{"compound": "rhombohedral LaCuO₃", "system": "-1.2% uniaxial strain along [0001]", "method": "r2SCAN", "a-axis lattice constant [angstrom]": 5.509, "cell length c [angstrom]": 13.02, "D_calc [g/cm^3]": 7.294, "average nearest-neighbor distance [angstrom]": 2.051, "shortest Cu nearest-neighbour distance [angstrom]": 1.945, "d_max from Cu to its first coordination shell [angstrom]": 1.945, "lab value": "unstrained LaCuO3 (trigonal, R-3c): a = 5.499, c = 13.217 Å"}
{"compound": "Sc₆CoSn₂", "space_group": "P6̄2m", "method": "r2SCAN", "average volume per atom [Å^3/atom]": 21.9}
{"compound": "amorphous Al0.9Si0.1O1.33N0.15 on GaN", "method": "r2SCAN with hybrid band edges", "remark": "a learned potential made the glass; this method failed a lab check: barrier for electrons", "conduction band lineup (insulator measured from the semiconductor) [eV]": 2.549}
{"compound": "Sc₄IrPt₂Zn", "space_group": "R3̄m", "system": "neutral Pt(Ir) center, 32-atom cell", "method": "PBEsol", "DOS within ~0.4 eV of E_F [states/eV per atom]": 0.615}